DFT results

r2SCAN meta-GGA gives La3Pt4Ga2 (space group C2/m) a conventional cell volume (Z = 2) of 398.9 Å³ and a volume per atom of 22.16 Å³. HSE06+D3 gives SrBi2O4 (space group C2/m) a conventional cell volume (28 atoms) of 530.1 Å³. rev-vdW-DF2 gives CdSnPCl (space group P3m1, #156) a conventional cell volume (8 atoms) of 193.6 Å³. r2SCAN meta-GGA predicts that Sc2OsB2 (space group Cmmm, #65) has a conventional cell volume (10 atoms) of 127.5 Å³. r2SCAN meta-GGA predicts that Pr3Co3Ga (space group Cmcm, #63) has a conventional cell volume of 597.8 Å³ and a number of atoms in the cell of 28. DFT (PBE) gives Sn2GeSiO8 (space group C2, #5) a conventional cell volume (24 atoms) of 410.6 Å³. Stillinger-Weber (force field) predicts that Hg3Zn3SeS3Te2 (space group Cm, #8) has a conventional cell volume of 616.0 Å³ and a number of atoms in the cell of 24. r2SCAN meta-GGA predicts that NiPd6Sb2 (space group R-3m) has a conventional cell volume (hexagonal axes) of 443.3 Å³ and a number of formula units Z of 3.